SrLa5F17 (Cm) was studied in r2SCAN, where its computed band gap equals 6.97 eV.
Ca6AuSb2 (P-62m) was studied in r2SCAN+rVV10, where its ε_2 at 0.5 eV excluding the intraband (Drude) term equals 11, its ε_2 at 0.75 eV excluding the intraband (Drude) term equals 15, its ε_2 at 1 eV excluding the intraband (Drude) term equals 16, its ε_2 at 1.25 eV excluding the intraband (Drude) term equals 25, its ε_2 at 1.5 eV excluding the intraband (Drude) term equals 20 and its ε_2 at 2 eV excluding the intraband (Drude) term equals 8.8.
NbRhSn half-Heusler (at a temperature of 300 K) was studied in r2SCAN, where its cubic anharmonic force as a percentage of the harmonic force at classical thermal displacements equals 13, its percentage contribution of four-phonon processes to the scattering of heat-carrying phonons equals 4 and its percentage contribution of tunneling to thermal conductivity equals 0.00.
Within HSE06, ordered Ga0.2In0.8N (I-4m2) (at the lattice parameters of ScIn4N5) (remark: without LO-TO splitting) is found to have a highest-frequency Γ mode without LO–TO splitting of 598 cm⁻¹.
Tl3CeAc2Te6 (C2/m) was studied in r2SCAN+rVV10, where its tellurium 5p band centre (filled states only, valence band top at zero) equals -2.03 eV.
Within r2SCAN, the 99Ru Mössbauer spectrum of LaY2Ru (Cmcm) is found to have an isomer shift at Ru nuclei with respect to a metallic Ru absorber of 0.16 mm/s, a Mössbauer quadrupole coupling of ruthenium of -0.82 mm/s, a V_zz at the Ru nucleus of -10.6 ×10²¹ V/m² and an EFG asymmetry parameter η at the Ru site of 0.27.
Within HSE06, the (10-1) surface plane of Tl2Te3 (dithallium tritelluride) (C2/c) (top layer Te, then Tl, from the bulk band edges) is found to have a surface electron affinity χ of 3.94 eV.
The point defect V(Ga)× in Sc3Rh2PdGa3 (P31m) (cell size N_atoms = 27) was studied in vdW-DF3-opt2, where its density of states within about 0.4 eV of the Fermi energy equals 0.642 states/eV per atom.
Within r2SCAN+rVV10, amorphous Al58Ti42 oxide (remark: a learned potential made the glass) is found to have a phonon heat capacity C_v(500 K) in the harmonic approximation of 0.912 J g⁻¹ K⁻¹ and a phonon heat capacity C_v(600 K) in the harmonic approximation of 0.955 J g⁻¹ K⁻¹.
TlNbO4 (P2/c) was studied in r2SCAN, where its elastic modulus c11 equals 232 GPa, its elastic modulus c12 equals 122 GPa, its elastic modulus c13 equals 137 GPa, its elastic modulus c22 equals 181 GPa, its elastic modulus c23 equals 101 GPa and its elastic modulus c33 equals 242 GPa.
The point defect Si(Mg) in Ba4MgSi2N6 (Fddd) was studied in HSE06 (remark: further charges may be stable), where its transition level (0/2+) above E_v equals 1.68 eV and its transition level (0/2+) below E_c equals 0.87 eV.
Within DD-RSH-CAM, a vanadium-on-gallium substitution in ZnInGaO4 (indium gallium zinc oxide) (R3m) is found to have a donor level (0/+) above E_v of 2.71 eV and a donor level (0/+) below E_c of 1.75 eV.